Simulation summary

PrCrO4 (I41/amd) was studied in r²SCAN+U, where its heat of formation equals -2.73 eV per atom.
Within PET-OMat-S (machine-learned potential), RuAl2 (Cmcm) is found to have a heat of formation of -0.62 eV per atom.